Computed values

tetragonal Mo3 W1 (space group P4/mmm) / MACE-MPA-0 (machine-learned potential) / unit-cell volume 63.03 Å³ / number of atoms in the cell 4 / volume per atom 15.76 Å³